Calculated properties

Q: What does r²SCAN give for Sc4AsSe2 (space group Cmcm, orthorhombic)?
A: The mean Bader charge (Sc) is 1.37 e, the mean Bader charge (As) is -2.07 e and the mean Bader charge (Se) is -1.71 e.

Task: estimate the r2SCAN+rVV10 result for Y9C4OI8 (space group Pmmn, orthorhombic).
Answer: mean Bader charge (Y) 1.84 e, mean Bader charge (C) -2.34 e, mean Bader charge (O) -1.45 e and mean Bader charge (I) -0.72 e

Task: estimate the r²SCAN result for Mg3MnN3 (space group P6_3/mmc, hexagonal).
Answer: mean Bader charge (Mg) 1.69 e, mean Bader charge (Mn) 0.72 e and mean Bader charge (N) -1.93 e

Q: What does r2SCAN+rVV10 give for C13H13N3O (space group Pc, monoclinic)?
A: The mean Bader charge (C) is 0.29 e, the mean Bader charge (H) is 0.12 e, the mean Bader charge (O) is -1.26 e and the mean Bader charge (N) is -1.34 e.